Computed values

We ran SCAN+rVV10 on NbRh [P4/mmm] and found that its cell volume is 30.77 Å³ and its number of atoms in the cell is 2.